Computed values

Ta8Pt [I4/mmm], neutral H interstitial, 27-atom cell, Ta-rich / DFT (PBEsol) / formation energy -0.36 eV
AgPt₅As [P4/mmm, tetragonal] / DFT (r2SCAN) / mean Bader basin volume (Pt) 17.4 Å³ / mean Bader basin volume (Ag) 13.6 Å³ / mean Bader basin volume (As) 12.5 Å³
Mn₂CuSr₄O₉ [P1, triclinic] / r2SCAN+U+rVV10 (remark: the magnetic order is undecided) / largest atomic moment 2.52 μB / magnetisation 0.06 T / lead of parallel spins over the best other order -9 meV per magnetic atom
TaHfSi₂ [P4/mmm, tetragonal] / DFT (r2SCAN) / density of states within about 0.2 eV of the Fermi level 0.570 states/eV per atom / mean Fermi velocity 5.665 10⁵ m/s / Drude plasma energy (mean over directions) 7.073 eV / Drude plasma energy (in the basal plane) 7.217 eV / Drude plasma energy (along c) 6.776 eV / resistivity times mean free path, ρλ (mean over directions) 7.541 10⁻¹⁶ Ω m²